First-principles data

monoclinic Sc2Zr3C4(110) (space group C2/m), 12.5 Å thick layer
functional: vdW-DF2
electronic density of states near the Fermi level (within about 0.2 eV): 0.454 states/eV per atom